Computed values

TlInS2-III (space group P63/mmc) | HSEsol | magnetic moment 0.00 μB per formula unit